crystal & symmetry & method & result \\
\hline
monoclinic ZnBr3 & C2 & HSE06 hybrid DFT & unit cell volume 582.5 Å³; number of atoms in the cell 16 \\
trigonal TlTaCl6 & P-3m1 & DFT (PBE) & unit cell volume (8 atoms) 404.2 Å³; volume per atom 50.53 Å³ \\
cubic NaMgAs & F-43m & rSCAN & unit cell volume 274.9 Å³; number of formula units Z 4 \\
orthorhombic WPt & Pmma & PET-OMAD-S (machine-learned potential) & unit cell volume 60.21 Å³; number of formula units Z 2 \\
rhombohedral MgMnGa2O6 & R3 & r2SCAN+U & unit cell volume (hexagonal axes) 289.2 Å³; number of atoms in the cell 30 \\
hexagonal KZnBi & P6_3/mmc & HSE06 hybrid DFT & unit cell volume (Z = 2) 204.5 Å³ \\
cubic RhSBr & F-43m & r2SCAN meta-GGA & unit cell volume 1099 Å³; number of atoms in the cell 48; volume per atom 22.90 Å³ \\
orthorhombic PtAgCu2 & Pmm2 & PET-MAD-S 1.6 (machine-learned potential) & unit cell volume (4 atoms) 56.26 Å³ \\
tetragonal BaRu2Sb2 & I4/mmm & r2SCAN+rVV10 & unit cell volume 240.7 Å³; number of atoms in the cell 10; volume per atom 24.07 Å³ \\
monoclinic Mn2Ir & C2/m & r2SCAN meta-GGA & unit cell volume 141.7 Å³; number of formula units Z 4; volume per atom 11.81 Å³ \\
hexagonal Ta5P6 & P6_3/mcm & DFT (PBEsol) & unit cell volume 359.0 Å³; number of atoms in the cell 22 \\
monoclinic Au3Cd2In & P2/c & r2SCAN meta-GGA & unit cell volume 229.8 Å³; number of formula units Z 2 \\